We ran PBEsol on triclinic NaAg3C4N4S4 (space group #1) and found that its cell volume V is 290.6 Å³, its number of atoms in the cell is 16 and its volume per atom is 18.16 Å³. When monoclinic Li3Pa2USe6 (lithium protactinium uranium selenide) (space group #12) is calculated with r²SCAN, the cell volume V (Z = 2) is 570.0 Å³. When orthorhombic TiNbN2 (titanium niobium nitride) (space group #74) is calculated with MACE-MPA-0 (machine-learned potential), the cell volume V (32 atoms) is 327.4 Å³. When orthorhombic Co2NiSi6 (cobalt nickel silicide) (space group #71) is calculated with SevenNet-l3i5 (machine-learned potential), the cell volume V (18 atoms) is 231.9 Å³. When monoclinic Y3Pt4Ge6 (yttrium platinum germanide) (space group #11) is calculated with r²SCAN, the cell volume V is 494.5 Å³ and the number of formula units Z is 2. We ran SCAN on tetragonal Sr2SH2 (space group #139) and found that its cell volume V is 189.0 Å³, its number of formula units Z is 2 and its volume per atom is 18.90 Å³. We ran PBE on CuAsF4 (space group R-3m) and found that its cell volume V (hexagonal axes, 18 atoms) is 227.9 Å³. We ran PET-MAD-S 1.6 (machine-learned potential) on orthorhombic ZrWSi (zirconium tungsten silicide) (space group #69) and found that its cell volume V is 411.7 Å³, its number of atoms in the cell is 24 and its volume per atom is 17.15 Å³. When tetragonal CuMgZnAlTe4 (space group #82) is calculated with PBEsol+U, the cell volume V is 457.6 Å³ and the number of formula units Z is 2. When orthorhombic intermetallic TaV4Mo (space group #65) is calculated with PET-OMat-S (machine-learned potential), the cell volume V (12 atoms) is 176.6 Å³ and the volume per atom is 14.72 Å³. We ran LDA on GeSb2Se4 (space group I-4m2) and found that its cell volume V (14 atoms) is 345.7 Å³. We ran PBEsol on rhombohedral BaMgSeSO8 (space group #146) and found that its cell volume V (hexagonal axes, Z = 3) is 471.5 Å³.